* Rb2KSbS4 in I-42m, 121Sb Mössbauer spectrum: r2SCAN+rVV10 isomer shift against InSb (Sb) 2.78 mm/s, quadrupole coupling (Sb) 0.17 mm/s, field gradient Vzz (Sb) -0.39 ×10²¹ V/m², field gradient's asymmetry (Sb) 0.00
* La6Ir3Sb in P21/m, 121Sb Mössbauer spectrum: r2SCAN meta-GGA isomer shift against InSb (Sb) 1.09 mm/s, quadrupole coupling (Sb) -2.25 mm/s, field gradient Vzz (Sb) 5.13 ×10²¹ V/m², field gradient's asymmetry (Sb) 0.50
* Na3Sr3SbAs2 in P-62m, no. 189, 121Sb Mössbauer spectrum: r2SCAN+rVV10 isomer shift against InSb (Sb) 1.48 mm/s, quadrupole coupling (Sb) 5.34 mm/s, field gradient Vzz (Sb) -12.2 ×10²¹ V/m², field gradient's asymmetry (Sb) 0.00
* magnesium nickel rhodium antimonide Mg2NiRhSb2 in Ibam, no. 72, 121Sb Mössbauer spectrum: r2SCAN meta-GGA isomer shift against InSb (Sb) 1.45 mm/s, quadrupole coupling (Sb) 6.36 mm/s, field gradient Vzz (Sb) -14.5 ×10²¹ V/m², field gradient's asymmetry (Sb) 0.15
* titanium tin antimonide TiSnSb in Fddd, no. 70, 121Sb Mössbauer spectrum: r2SCAN meta-GGA isomer shift against InSb (Sb) -0.60 mm/s, quadrupole coupling (Sb) 9.18 mm/s, field gradient Vzz (Sb) -20.9 ×10²¹ V/m², field gradient's asymmetry (Sb) 0.71
* FeZrSbO6 in P312, no. 149, 121Sb Mössbauer spectrum: r2SCAN meta-GGA isomer shift against InSb (Sb) 8.24 mm/s, quadrupole coupling (Sb) -1.12 mm/s, field gradient Vzz (Sb) 2.55 ×10²¹ V/m², field gradient's asymmetry (Sb) 0.00